DFT results

When Al2MoO6 (P42/mnm) (calculated at 300 K) is calculated with r²SCAN, the lattice thermal conductivity is 11 W/m-K, the isotopically pure κ_ph is 11 W/m-K, the phonon thermal conductivity for a grain size of 100 nm is 7.6 W/m-K, the lattice thermal diffusivity is 3.8 mm²/s, the volumetric heat capacity at constant volume is 2.97 MJ/(m³ K) and the anharmonic phonon linewidth as a percentage of phonon frequency (weighted by heat capacity) is 2.1.
When Ba2N2F (C2/c) (calculated at 300 K) is calculated with r²SCAN (remark: metallic, and in good metals electrons carry most of the heat; the lattice part leaves out scattering by electrons, so may be too high), the lattice thermal conductivity is 1.8 W/m-K, the isotopically pure κ_ph is 1.8 W/m-K, the phonon thermal conductivity for a grain size of 100 nm is 1.5 W/m-K, the lattice thermal diffusivity is 1.0 mm²/s and the volumetric heat capacity at constant volume is 1.78 MJ/(m³ K).
When Mg2ZnRuO6 (R3) (at 300 K) is calculated with r²SCAN, the lattice thermal conductivity is 2.9 W/m-K, the isotopically pure κ_ph is 3.0 W/m-K, the phonon thermal conductivity for a grain size of 100 nm is 2.3 W/m-K, the lattice thermal diffusivity is 0.96 mm²/s, the volumetric heat capacity at constant volume is 3.06 MJ/(m³ K) and the anharmonic phonon linewidth as a percentage of phonon frequency (weighted by heat capacity) is 2.9.
We ran r²SCAN on Y3Mg2VS8 (R-3m) (calculated at 600 K) and found that its lattice thermal conductivity (κ_l) along [100] is 2.7 W/m-K, its lattice thermal conductivity along [010] is 2.7 W/m-K and its κ_L along c is 2.6 W/m-K.
We ran r2SCAN+U on SrW2O6 (C2/m) (calculated at 600 K) and found that its lattice thermal conductivity (κ_l) along [100] is 2.7 W/m-K, its lattice thermal conductivity along [010] is 3.0 W/m-K and its κ_L along c is 1.6 W/m-K.
When Ba2Cu(PO4)2 (C2/m) (calculated at 300 K) is calculated with r²SCAN, the lattice thermal conductivity (κ_l) along [100] is 3.1 W/m-K, the lattice thermal conductivity along [010] is 3.4 W/m-K and the κ_L along c is 2.5 W/m-K.
We ran r2SCAN+rVV10 on trigonal tellurium (P3121) (calculated at 600 K) and found that its lattice thermal conductivity (κ_l) along [100] is 0.57 W/m-K, its lattice thermal conductivity along [010] is 0.57 W/m-K and its κ_L along c is 1.2 W/m-K.
When LaCuO3 (R-3c) (at 600 K) is calculated with r²SCAN, the lattice thermal conductivity (κ_l) along [100] is 1.8 W/m-K, the lattice thermal conductivity along [010] is 1.8 W/m-K and the κ_L along c is 2.1 W/m-K.
When BaCo2(PO4)2 (R-3) (calculated at 600 K) is calculated with r2SCAN+U, the lattice thermal conductivity is 2.1 W/m-K, the isotopically pure κ_ph is 2.1 W/m-K, the phonon thermal conductivity for a grain size of 100 nm is 1.9 W/m-K, the lattice thermal diffusivity is 0.71 mm²/s, the volumetric heat capacity at constant volume is 2.99 MJ/(m³ K) and the anharmonic phonon linewidth as a percentage of phonon frequency (weighted by heat capacity) is 4.3.
We ran r²SCAN on La3AsO3 (C2/m) (calculated at 600 K) and found that its lattice thermal conductivity (κ_l) along [100] is 1.2 W/m-K, its lattice thermal conductivity along [010] is 2.1 W/m-K and its κ_L along c is 1.1 W/m-K.
When La4MgSi3O13 (P63) (calculated at 300 K) is calculated with r²SCAN, the lattice thermal conductivity is 1.7 W/m-K, the isotopically pure κ_ph is 1.7 W/m-K, the phonon thermal conductivity for a grain size of 100 nm is 1.4 W/m-K, the lattice thermal diffusivity is 0.73 mm²/s, the volumetric heat capacity at constant volume is 2.29 MJ/(m³ K) and the anharmonic phonon linewidth as a percentage of phonon frequency (weighted by heat capacity) is 3.6.
When iridarsenite (IrAs2) (P21/c) (at 600 K) is calculated with r²SCAN, the lattice thermal conductivity is 14 W/m-K, the isotopically pure κ_ph is 14 W/m-K, the phonon thermal conductivity for a grain size of 100 nm is 8.0 W/m-K, the lattice thermal diffusivity is 6.1 mm²/s, the volumetric heat capacity at constant volume is 2.30 MJ/(m³ K) and the anharmonic phonon linewidth as a percentage of phonon frequency (weighted by heat capacity) is 0.50.
We ran r²SCAN on Ca5Al2P6 (Pbam) (at 300 K) and found that its lattice thermal conductivity is 4.4 W/m-K, its isotopically pure κ_ph is 4.5 W/m-K, its phonon thermal conductivity for a grain size of 100 nm is 3.2 W/m-K, its lattice thermal diffusivity is 2.6 mm²/s, its volumetric heat capacity at constant volume is 1.69 MJ/(m³ K) and its anharmonic phonon linewidth as a percentage of phonon frequency (weighted by heat capacity) is 1.4.
When CsNaHfO3 (Cmcm) (calculated at 600 K) is calculated with r²SCAN, the lattice thermal conductivity is 2.0 W/m-K, the isotopically pure κ_ph is 2.0 W/m-K, the phonon thermal conductivity for a grain size of 100 nm is 1.8 W/m-K, the lattice thermal diffusivity is 0.90 mm²/s, the volumetric heat capacity at constant volume is 2.27 MJ/(m³ K) and the anharmonic phonon linewidth as a percentage of phonon frequency (weighted by heat capacity) is 5.2.
When BeGeAsP (I212121) (calculated at 300 K) is calculated with r²SCAN, the lattice thermal conductivity is 46 W/m-K, the isotopically pure κ_ph is 51 W/m-K, the phonon thermal conductivity for a grain size of 100 nm is 12 W/m-K, the lattice thermal diffusivity is 25 mm²/s, the volumetric heat capacity at constant volume is 1.83 MJ/(m³ K) and the anharmonic phonon linewidth as a percentage of phonon frequency (weighted by heat capacity) is 0.27.
When Fe2Ge3O8 (C2/m) (calculated at 600 K) is calculated with r2SCAN+U, the lattice thermal conductivity is 6.6 W/m-K, the isotopically pure κ_ph is 6.6 W/m-K, the phonon thermal conductivity for a grain size of 100 nm is 4.7 W/m-K, the lattice thermal diffusivity is 1.9 mm²/s, the volumetric heat capacity at constant volume is 3.57 MJ/(m³ K) and the anharmonic phonon linewidth as a percentage of phonon frequency (weighted by heat capacity) is 3.5.